Yb2V2O7 [Fd-3m] / r2SCAN+U / density ρ 7.62 g cm⁻³
RhAs4 [P1] / r2SCAN+rVV10 / density ρ 6.66 g cm⁻³ / decomposition energy (negative if stable) 57 meV per atom / cohesive energy 3.95 eV atom⁻¹ / density of states at the Fermi energy 0.02 per eV per atom